{"formula": "trigonal Ca2In2S5", "sg": "P-3m1", "xc": "rev-vdW-DF2", "unit cell volume [Å³]": 226.0, "number of atoms in the cell": 9}